Calculated properties

| Compound | Symmetry | Theory | Lowest Γ-point phonon frequency excluding acoustic modes (imaginary reported as negative) [cm^-1] |
|---|---|---|---|
| HfRhNiCu | Pmmm, #47 | MACE-MPA-0 (machine-learned potential) | 124.8 |